| Formula | Symmetry | Functional | Result |
|---|---|---|---|
| zirconium thallium carbide MAX phase | - | r2SCAN | average second-order on-site IFC of Zr atoms 223 N/m; average second-order on-site IFC of Tl atoms 78 N/m; average second-order on-site IFC of C atoms 203 N/m |
| Ca$_{2}$Ag$_{3}$RuO$_{6}$ | C2/m | r2SCAN | average second-order on-site IFC of Ag atoms 130 N/m; average second-order on-site IFC of Ca atoms 149 N/m; average second-order on-site IFC of Ru atoms 498 N/m; average second-order on-site IFC of O atoms 190 N/m |
| Ga5As3Se3 | Pmm2 | r2SCAN+rVV10 | average second-order on-site IFC of Ga atoms 158 N/m; average second-order on-site IFC of As atoms 192 N/m; average second-order on-site IFC of Se atoms 126 N/m |
| CuC4ONH7Cl | C2/m | r2SCAN+rVV10 | average second-order on-site IFC of N atoms 663 N/m; average second-order on-site IFC of H atoms 228 N/m; average second-order on-site IFC of Cu atoms 156 N/m; average second-order on-site IFC of C atoms 797 N/m; average second-order on-site IFC of O atoms 589 N/m; average second-order on-site IFC of Cl atoms 65 N/m |